Computed values

orthorhombic BaSr$_{2}$ (space group Immm, orthorhombic) / r2SCAN / calculated density: 2.88 g/cc / E$_{coh}$: 1.86 eV atom⁻¹ / DOS at E$_{F}$: 1.01 per eV per atom
L10 NiCu / PBEsol (remark: doubtful) / near-Fermi-level density of states (DOS, window half-width ≈ 0.2 eV): 1.154 states/eV per atom
monoclinic TlTaOI$_{4}$ (space group C2, monoclinic) / r²SCAN, of the electrons alone, at long wavelengths / Δn: 0.407 / index of refraction: 2.625
trigonal InAl$_{2}$N$_{3}$ (space group P3m1, trigonal) / PET-OMat-S (machine-learned potential) / average κ$_{L}$ at 300 K: 70.36 W/(m K) / κ$_{lat}$ ⊥ c at 300 K: 85.99 W/(m K) / κ$_{L}$ along the c axis at 300 K: 39.11 W/(m K) / average κ$_{L}$ at 300 K (isotopically pure): 70.81 W/(m K)